Calculated properties

When ZrTiW4 [F-43m] is calculated with PBEsol, the cell volume V (24 atoms) is 420.7 Å³.